PBE+D3(BJ) gives Na4Cl3F (Pm-3m) (remark: doubtful: the cell and its end members may not have kept one structure) a mixing energy relative to NaCl and NaF in the Fm-3m structure of 82.79 meV/atom.